DFT results

r²SCAN+rVV10 run on monoclinic Y4AuTe2S (No. 10) finished: elastic stiffness constant C44 = 46.0 GPa, elastic stiffness constant C55 = 49.6 GPa, elastic stiffness constant C66 = 39.2 GPa, elastic stiffness constant C15 = -19.7 GPa, elastic stiffness constant C25 = 24.2 GPa, elastic stiffness constant C35 = 1.6 GPa
r2SCAN meta-GGA run on monoclinic RbBS3 (No. 14) finished: elastic stiffness constant C11 = 26.8 GPa, elastic stiffness constant C12 = 11.7 GPa, elastic stiffness constant C13 = 10.4 GPa, elastic stiffness constant C22 = 32.0 GPa, elastic stiffness constant C23 = 6.0 GPa, elastic stiffness constant C33 = 68.3 GPa
r2SCAN meta-GGA run on Y2AgAl3 (Cm) finished: elastic stiffness constant C46 = 4.4 GPa
r2SCAN meta-GGA run on monoclinic HfNb3Mn8 (No. 8) finished: elastic stiffness constant C44 = 96.1 GPa, elastic stiffness constant C55 = 93.2 GPa, elastic stiffness constant C66 = 103 GPa, elastic stiffness constant C15 = 0.7 GPa, elastic stiffness constant C25 = 3.0 GPa, elastic stiffness constant C35 = 3.2 GPa
r²SCAN+rVV10 run on tetragonal AgInBr4 (No. 112) finished: elastic stiffness constant C11 = 14.5 GPa, elastic stiffness constant C12 = 10.0 GPa, elastic stiffness constant C13 = 12.0 GPa, elastic stiffness constant C33 = 18.1 GPa, elastic stiffness constant C44 = 4.4 GPa, elastic stiffness constant C66 = 3.3 GPa
r2SCAN meta-GGA run on Hf2Zr2N3 (C2/m) finished: elastic stiffness constant C44 = 130 GPa, elastic stiffness constant C55 = 103 GPa, elastic stiffness constant C66 = 129 GPa, elastic stiffness constant C15 = 33.6 GPa, elastic stiffness constant C25 = 3.6 GPa, elastic stiffness constant C35 = -1.1 GPa
r2SCAN meta-GGA run on La8Zn2Ga (C2/m) finished: elastic stiffness constant C46 = -1.8 GPa
r2SCAN meta-GGA run on monoclinic LaYS3 (No. 11) finished: elastic stiffness constant C44 = 43.9 GPa, elastic stiffness constant C55 = 30.3 GPa, elastic stiffness constant C66 = 34.5 GPa, elastic stiffness constant C15 = -5.2 GPa, elastic stiffness constant C25 = -4.1 GPa, elastic stiffness constant C35 = -0.4 GPa